La4P3S [Cmmm, orthorhombic] by r2SCAN+rVV10 -> states at the Fermi level per eV per atom of its element (La 5d) 0.36, states at the Fermi level per eV per atom of its element (La 4f) 0.050, states at the Fermi level per eV per atom of its element (P 3p) 0.063, states at the Fermi level per eV per atom of its element (S 3p) 0.036
cubic Laves phase TbMn2 by r²SCAN -> states at the Fermi level per eV per atom of its element (Tb 5d) 0.67, states at the Fermi level per eV per atom of its element (Mn 3d) 0.49
Sc6CrRh5 [Immm] by r²SCAN -> states at the Fermi level per eV per atom of its element (Sc 3d) 0.19, states at the Fermi level per eV per atom of its element (Cr 3d) 0.18, states at the Fermi level per eV per atom of its element (Rh 4d) 0.21
TiRuO4 [Cmmm, orthorhombic] by r²SCAN -> states at the Fermi level per eV per atom of its element (Ti 3d) 0.094, states at the Fermi level per eV per atom of its element (Ru 4d) 0.40, states at the Fermi level per eV per atom of its element (O 2p) 0.029
Y4ZrRh5 [P4/mmm] by r²SCAN -> states at the Fermi level per eV per atom of its element (Y 4d) 0.32, states at the Fermi level per eV per atom of its element (Zr 4d) 0.58, states at the Fermi level per eV per atom of its element (Rh 4d) 0.46
NdRhGe2 [Cmcm, orthorhombic] by r²SCAN -> states at the Fermi level per eV per atom of its element (Nd 5d) 0.60, states at the Fermi level per eV per atom of its element (Rh 4d) 0.40, states at the Fermi level per eV per atom of its element (Ge 4s) 0.048, states at the Fermi level per eV per atom of its element (Ge 4p) 0.30
CaRu2Sb2 [I4/mmm, tetragonal] by r²SCAN -> states at the Fermi level per eV per atom of its element (Ca 3d) 0.18, states at the Fermi level per eV per atom of its element (Ru 4d) 0.44, states at the Fermi level per eV per atom of its element (Sb 5s) 0.032, states at the Fermi level per eV per atom of its element (Sb 5p) 0.15
Pu2Zn17 [R-3m] by r²SCAN -> states at the Fermi level per eV per atom of its element (Pu 6d) 0.54, states at the Fermi level per eV per atom of its element (Pu 5f) 1.86, states at the Fermi level per eV per atom of its element (Zn 3d) 0.006
Mn2CoAl3 [P4/mmm] by r²SCAN -> states at the Fermi level per eV per atom of its element (Mn 3d) 0.54, states at the Fermi level per eV per atom of its element (Co 3d) 0.45, states at the Fermi level per eV per atom of its element (Al 3p) 0.16
La4PCl5 [C2/m, monoclinic] by r2SCAN+rVV10 -> states at the Fermi level per eV per atom of its element (La 5d) 0.71, states at the Fermi level per eV per atom of its element (La 4f) 0.12, states at the Fermi level per eV per atom of its element (P 3p) 0.036, states at the Fermi level per eV per atom of its element (Cl 3p) 0.036
HfGaSn [Cmcm, orthorhombic] by r²SCAN -> states at the Fermi level per eV per atom of its element (Hf 5d) 0.75, states at the Fermi level per eV per atom of its element (Ga 4s) 0.055, states at the Fermi level per eV per atom of its element (Ga 4p) 0.21, states at the Fermi level per eV per atom of its element (Sn 5s) 0.034, states at the Fermi level per eV per atom of its element (Sn 5p) 0.24
Co4SbAs3 [Pm, monoclinic] by r²SCAN -> states at the Fermi level per eV per atom of its element (Co 3d) 0.68, states at the Fermi level per eV per atom of its element (Sb 5s) 0.032, states at the Fermi level per eV per atom of its element (Sb 5p) 0.23, states at the Fermi level per eV per atom of its element (As 4s) 0.026, states at the Fermi level per eV per atom of its element (As 4p) 0.23
SrMnAl4 [Pmma, orthorhombic] by r²SCAN -> states at the Fermi level per eV per atom of its element (Sr 4d) 0.29, states at the Fermi level per eV per atom of its element (Mn 3d) 0.81, states at the Fermi level per eV per atom of its element (Al 3p) 0.23
MgMn6Ge6 [Immm, orthorhombic] by r²SCAN -> states at the Fermi level per eV per atom of its element (Mn 3d) 0.52, states at the Fermi level per eV per atom of its element (Ge 4s) 0.018, states at the Fermi level per eV per atom of its element (Ge 4p) 0.18
Pd2CuZn [Fm-3m] by r²SCAN -> states at the Fermi level per eV per atom of its element (Pd 4d) 0.081, states at the Fermi level per eV per atom of its element (Cu 3d) 0.095, states at the Fermi level per eV per atom of its element (Zn 3d) 0.006
VNiRhZn [P4mm] by r²SCAN -> states at the Fermi level per eV per atom of its element (V 3d) 1.36, states at the Fermi level per eV per atom of its element (Ni 3d) 0.63, states at the Fermi level per eV per atom of its element (Rh 4d) 0.45, states at the Fermi level per eV per atom of its element (Zn 3d) 0.008